crystal & space group & case & theory & remark & result \\
\hline
Li2SrCoO4 & I-42m & - & r2SCAN + spin-orbit coupling & - & spin magnetisation 0.62 T \\
Al5Rh4Nb & P4/mmm & - & HSE06 & without LO-TO splitting & highest optical phonon frequency at Γ 417 cm^-1 \\
BeCd3O4 & Pmn2_1 & - & r2SCAN & - & n (E ∥ a) 2.226; refractive index for polarisation parallel to the b-axis 2.218; refractive index for polarisation parallel to the c-axis 2.224 \\
Ni5InAl2 & Cmmm & (131) surface, no spin & r2SCAN & - & WF 4.38 eV \\